Calculated properties

[r2SCAN] Y₆CuS₅ [#12]: plasma energy = 2.48 eV, Fermi velocity vF (rms) = 3.77 ×10⁵ m/s, ρ0λ product = 33.3 ×10⁻¹⁶ Ω m², smallest intraband plasma frequency = 2.23 eV, largest principal value of ωp = 2.69 eV, product of resistivity and electron mean free path along the most favourable axis = 28.1 ×10⁻¹⁶ Ω m²
[r2SCAN] La₂Rh₃CuP₄ [#115]: plasma energy = 4.00 eV, Fermi velocity vF (rms) = 4.91 ×10⁵ m/s, ρ0λ product = 16.0 ×10⁻¹⁶ Ω m², smallest intraband plasma frequency = 2.12 eV, largest principal value of ωp = 4.67 eV, product of resistivity and electron mean free path along the most favourable axis = 11.8 ×10⁻¹⁶ Ω m²
[r2SCAN+rVV10] Ba₄TeAt₄ [#12]: plasma energy = 2.26 eV, Fermi velocity vF (rms) = 4.35 ×10⁵ m/s, ρ0λ product = 45.0 ×10⁻¹⁶ Ω m², smallest intraband plasma frequency = 1.41 eV, largest principal value of ωp = 2.79 eV, product of resistivity and electron mean free path along the most favourable axis = 30.4 ×10⁻¹⁶ Ω m²
[r2SCAN] ScMgZn₃ [#63]: plasma energy = 4.66 eV, Fermi velocity vF (rms) = 5.57 ×10⁵ m/s, ρ0λ product = 13.7 ×10⁻¹⁶ Ω m², smallest intraband plasma frequency = 2.88 eV, largest principal value of ωp = 6.19 eV, product of resistivity and electron mean free path along the most favourable axis = 8.59 ×10⁻¹⁶ Ω m²
[r2SCAN] La₂Rh₃AuGa₄ [#115]: plasma energy = 4.20 eV, Fermi velocity vF (rms) = 4.06 ×10⁵ m/s, ρ0λ product = 12.1 ×10⁻¹⁶ Ω m², smallest intraband plasma frequency = 2.83 eV, largest principal value of ωp = 4.74 eV, product of resistivity and electron mean free path along the most favourable axis = 9.25 ×10⁻¹⁶ Ω m²
[r2SCAN] ZrFe₄Sn [#216]: plasma energy = 2.33 eV, Fermi velocity vF (rms) = 1.89 ×10⁵ m/s, ρ0λ product = 20.0 ×10⁻¹⁶ Ω m², transport spin polarization = 17 %
[r2SCAN] Zr₃Cu₂AuAl₃ [#189]: plasma energy = 1.54 eV, Fermi velocity vF (rms) = 2.27 ×10⁵ m/s, ρ0λ product = 51.4 ×10⁻¹⁶ Ω m², smallest intraband plasma frequency = 1.29 eV, largest principal value of ωp = 1.94 eV, product of resistivity and electron mean free path along the most favourable axis = 33.9 ×10⁻¹⁶ Ω m²
[r2SCAN] TiNb7 [I4/mmm]: plasma energy = 6.34 eV, Fermi velocity vF (rms) = 4.22 ×10⁵ m/s, ρ0λ product = 5.50 ×10⁻¹⁶ Ω m², smallest intraband plasma frequency = 5.67 eV, largest principal value of ωp = 6.65 eV, product of resistivity and electron mean free path along the most favourable axis = 4.98 ×10⁻¹⁶ Ω m²
[r2SCAN] Fe₃Pt₂ [#139]: plasma energy = 6.04 eV, Fermi velocity vF (rms) = 6.14 ×10⁵ m/s, ρ0λ product = 11.0 ×10⁻¹⁶ Ω m², smallest intraband plasma frequency = 5.44 eV, largest principal value of ωp = 6.31 eV, product of resistivity and electron mean free path along the most favourable axis = 9.11 ×10⁻¹⁶ Ω m²
[r2SCAN] La₂Pd [#62]: plasma energy = 2.77 eV, Fermi velocity vF (rms) = 2.88 ×10⁵ m/s, ρ0λ product = 19.4 ×10⁻¹⁶ Ω m², smallest intraband plasma frequency = 2.17 eV, largest principal value of ωp = 3.28 eV, product of resistivity and electron mean free path along the most favourable axis = 14.5 ×10⁻¹⁶ Ω m²
[r2SCAN] LaHf₄N₆ [#63]: plasma energy = 3.00 eV, Fermi velocity vF (rms) = 6.71 ×10⁵ m/s, ρ0λ product = 39.8 ×10⁻¹⁶ Ω m², smallest intraband plasma frequency = 1.59 eV, largest principal value of ωp = 4.49 eV, product of resistivity and electron mean free path along the most favourable axis = 18.9 ×10⁻¹⁶ Ω m²
[r2SCAN] rock-salt YbS [Fm-3m]: plasma energy = 1.32 eV, Fermi velocity vF (rms) = 1.76 ×10⁵ m/s, ρ0λ product = 63.2 ×10⁻¹⁶ Ω m²
[r2SCAN] ordered Sc₇Zr₀.₅Ti₀.₅ [#38]: plasma energy = 1.80 eV, Fermi velocity vF (rms) = 1.87 ×10⁵ m/s, ρ0λ product = 31.2 ×10⁻¹⁶ Ω m², smallest intraband plasma frequency = 1.75 eV, largest principal value of ωp = 1.82 eV, product of resistivity and electron mean free path along the most favourable axis = 29.0 ×10⁻¹⁶ Ω m²
[r2SCAN+rVV10] TlSn₂Br₆ [#12]: plasma energy = 2.74 eV, Fermi velocity vF (rms) = 8.65 ×10⁵ m/s, ρ0λ product = 56.6 ×10⁻¹⁶ Ω m², smallest intraband plasma frequency = 0.13 eV, largest principal value of ωp = 4.73 eV, product of resistivity and electron mean free path along the most favourable axis = 18.9 ×10⁻¹⁶ Ω m²
[r2SCAN] CaAl7 [Fm-3m]: plasma energy = 7.40 eV, Fermi velocity vF (rms) = 10.3 ×10⁵ m/s, ρ0λ product = 10.0 ×10⁻¹⁶ Ω m²
[r2SCAN] Eu₂Pd₂In [#15]: plasma energy = 2.30 eV, Fermi velocity vF (rms) = 2.79 ×10⁵ m/s, ρ0λ product = 30.2 ×10⁻¹⁶ Ω m², smallest intraband plasma frequency = 1.96 eV, largest principal value of ωp = 2.78 eV, product of resistivity and electron mean free path along the most favourable axis = 22.4 ×10⁻¹⁶ Ω m²
[r2SCAN] Zr6Co2Zn [Immm]: plasma energy = 1.79 eV, Fermi velocity vF (rms) = 1.55 ×10⁵ m/s, ρ0λ product = 26.3 ×10⁻¹⁶ Ω m², smallest intraband plasma frequency = 1.54 eV, largest principal value of ωp = 1.95 eV, product of resistivity and electron mean free path along the most favourable axis = 23.5 ×10⁻¹⁶ Ω m²
[r2SCAN] Y2AuGa3 [Fmmm]: plasma energy = 3.76 eV, Fermi velocity vF (rms) = 5.04 ×10⁵ m/s, ρ0λ product = 18.9 ×10⁻¹⁶ Ω m², smallest intraband plasma frequency = 3.01 eV, largest principal value of ωp = 4.78 eV, product of resistivity and electron mean free path along the most favourable axis = 12.1 ×10⁻¹⁶ Ω m²
[r2SCAN] Hf₁₁N₁₂ [#2]: plasma energy = 4.91 eV, Fermi velocity vF (rms) = 6.97 ×10⁵ m/s, ρ0λ product = 15.3 ×10⁻¹⁶ Ω m², smallest intraband plasma frequency = 3.83 eV, largest principal value of ωp = 5.49 eV, product of resistivity and electron mean free path along the most favourable axis = 12.6 ×10⁻¹⁶ Ω m²
[r2SCAN] Ti₃TaN [#12]: plasma energy = 2.12 eV, Fermi velocity vF (rms) = 2.07 ×10⁵ m/s, ρ0λ product = 24.5 ×10⁻¹⁶ Ω m², smallest intraband plasma frequency = 1.58 eV, largest principal value of ωp = 2.42 eV, product of resistivity and electron mean free path along the most favourable axis = 19.9 ×10⁻¹⁶ Ω m²
[r2SCAN] CaMgZnGa [#216]: plasma energy = 6.25 eV, Fermi velocity vF (rms) = 11.1 ×10⁵ m/s, ρ0λ product = 13.9 ×10⁻¹⁶ Ω m²
[r2SCAN] Ta₄W₃Mn [#123]: plasma energy = 6.19 eV, Fermi velocity vF (rms) = 6.93 ×10⁵ m/s, ρ0λ product = 9.76 ×10⁻¹⁶ Ω m², smallest intraband plasma frequency = 4.94 eV, largest principal value of ωp = 6.73 eV, product of resistivity and electron mean free path along the most favourable axis = 8.25 ×10⁻¹⁶ Ω m²
[r2SCAN] CoAgZn₂ [#123]: plasma energy = 5.24 eV, Fermi velocity vF (rms) = 7.35 ×10⁵ m/s, ρ0λ product = 14.5 ×10⁻¹⁶ Ω m², smallest intraband plasma frequency = 3.98 eV, largest principal value of ωp = 5.77 eV, product of resistivity and electron mean free path along the most favourable axis = 12.3 ×10⁻¹⁶ Ω m²
[r2SCAN] Sr₂Au₃P [#25]: plasma energy = 4.16 eV, Fermi velocity vF (rms) = 7.50 ×10⁵ m/s, ρ0λ product = 22.8 ×10⁻¹⁶ Ω m², smallest intraband plasma frequency = 2.88 eV, largest principal value of ωp = 5.19 eV, product of resistivity and electron mean free path along the most favourable axis = 15.8 ×10⁻¹⁶ Ω m²